formula & symmetry & theory & result \\
\hline
spinel trihafnium tetranitride & - & r2SCAN shifted to the HSE06 gap & long-wavelength index of refraction 2.72; electronic dielectric constant 7.38; refractive index at 589 nm 2.97; threshold energy for direct absorption of 1 per micrometer 2.43 eV; theoretical blueshift of the absorption onset from the bandgap 0.50 eV; threshold energy for direct absorption of 10 per micrometer 2.66 eV \\
CaBi2GaO6 & R3 & r²SCAN & electron density-of-states effective mass 0.93 m₀; NC (300 K) 2.3e+19 cm^-3; energy separation to the next conduction band of the same spin 3.60 eV; separation between the spin-up and spin-down conduction band minima 3.20 eV; valence-band hole effective mass 8.1 m₀; hole DOS mass mdh 11 m₀ \\